{"formula": "TiCoPtCu", "sg": "Pmmm", "xc": "r2SCAN meta-GGA", "real part of the dielectric function at 633 nm": 5.1, "imaginary part of the dielectric constant at a wavelength of 633 nm": 48}
{"formula": "ordered LaPd2Ge1.5Si0.5", "sg": "P-4m2", "xc": "r2SCAN meta-GGA", "real part of the dielectric function at 633 nm": -3.6, "imaginary part of the dielectric constant at a wavelength of 633 nm": 11}
{"formula": "LaY2GaC", "sg": "P4/mmm", "xc": "r2SCAN meta-GGA", "real part of the dielectric function at 633 nm": 4.3, "imaginary part of the dielectric constant at a wavelength of 633 nm": 19}
{"formula": "ScMoAl2", "sg": "Immm", "xc": "r2SCAN meta-GGA", "real part of the dielectric function at 633 nm": 8.6, "imaginary part of the dielectric constant at a wavelength of 633 nm": 26}
{"formula": "NiAu", "sg": "P4/nmm", "xc": "r2SCAN meta-GGA", "real part of the dielectric function at 633 nm": -15, "imaginary part of the dielectric constant at a wavelength of 633 nm": 15}
{"formula": "La2Cu2Ag3", "sg": "C2/m", "xc": "r2SCAN meta-GGA", "real part of the dielectric function at 633 nm": -5.7, "imaginary part of the dielectric constant at a wavelength of 633 nm": 16}
{"formula": "CaCu2Sn2", "sg": "C2/m", "xc": "r2SCAN meta-GGA", "real part of the dielectric function at 633 nm": 4.6, "imaginary part of the dielectric constant at a wavelength of 633 nm": 17}
{"formula": "YPtSi2", "sg": "Immm", "xc": "r2SCAN meta-GGA", "real part of the dielectric function at 633 nm": 7.7, "imaginary part of the dielectric constant at a wavelength of 633 nm": 16}
{"formula": "La2CF", "sg": "R-3m", "xc": "r2SCAN meta-GGA", "real part of the dielectric function at 633 nm": 3.2, "imaginary part of the dielectric constant at a wavelength of 633 nm": 4.1}
{"formula": "Co2TaGa", "sg": "Fm-3m", "xc": "r2SCAN meta-GGA", "real part of the dielectric function at 633 nm": 24, "imaginary part of the dielectric constant at a wavelength of 633 nm": 11}
{"formula": "PdAu2Bi2", "sg": "C2/m", "xc": "r2SCAN meta-GGA", "real part of the dielectric function at 633 nm": -13, "imaginary part of the dielectric constant at a wavelength of 633 nm": 24}
{"formula": "La3BiNSe", "sg": "P21/m", "xc": "r²SCAN+rVV10", "real part of the dielectric function at 633 nm": 8.4, "imaginary part of the dielectric constant at a wavelength of 633 nm": 6.2}
{"formula": "La6P5S", "sg": "C2/m", "xc": "r²SCAN+rVV10", "real part of the dielectric function at 633 nm": 8.6, "imaginary part of the dielectric constant at a wavelength of 633 nm": 6.7}
{"formula": "Sc6InGa5", "sg": "Immm", "xc": "r2SCAN meta-GGA", "real part of the dielectric function at 633 nm": -1.3, "imaginary part of the dielectric constant at a wavelength of 633 nm": 26}
{"formula": "W3IrB3", "sg": "Cmcm", "xc": "r2SCAN meta-GGA", "real part of the dielectric function at 633 nm": -1.0, "imaginary part of the dielectric constant at a wavelength of 633 nm": 30}
{"formula": "Sc2AlSi2", "sg": "C2/m", "xc": "r2SCAN meta-GGA", "real part of the dielectric function at 633 nm": 2.8, "imaginary part of the dielectric constant at a wavelength of 633 nm": 21}
{"formula": "NbPt4Zn3", "sg": "P4/mmm", "xc": "r2SCAN meta-GGA", "real part of the dielectric function at 633 nm": -5.8, "imaginary part of the dielectric constant at a wavelength of 633 nm": 22}
{"formula": "Ca2Ir3ZnAl4", "sg": "P-4m2", "xc": "r2SCAN meta-GGA", "real part of the dielectric function at 633 nm": -11, "imaginary part of the dielectric constant at a wavelength of 633 nm": 16}
{"formula": "ScRhAl5", "sg": "P4/mmm", "xc": "r2SCAN meta-GGA", "real part of the dielectric function at 633 nm": 2.5, "imaginary part of the dielectric constant at a wavelength of 633 nm": 22}
{"formula": "Sc2RuPt", "sg": "P4/mmm", "xc": "r2SCAN meta-GGA", "real part of the dielectric function at 633 nm": -4.0, "imaginary part of the dielectric constant at a wavelength of 633 nm": 12}
{"formula": "CaAuIn6", "sg": "P4/mmm", "xc": "r2SCAN meta-GGA", "real part of the dielectric function at 633 nm": -12, "imaginary part of the dielectric constant at a wavelength of 633 nm": 30}
{"formula": "Pd2AuBi", "sg": "P4/mmm", "xc": "r2SCAN meta-GGA", "real part of the dielectric function at 633 nm": -5.4, "imaginary part of the dielectric constant at a wavelength of 633 nm": 25}
{"formula": "Pt6GaSi", "sg": "I-42m", "xc": "r2SCAN meta-GGA", "real part of the dielectric function at 633 nm": 5.5, "imaginary part of the dielectric constant at a wavelength of 633 nm": 28}
{"formula": "Mg2Rh5SnSi2", "sg": "P4/mbm", "xc": "r2SCAN meta-GGA", "real part of the dielectric function at 633 nm": -2.1, "imaginary part of the dielectric constant at a wavelength of 633 nm": 16}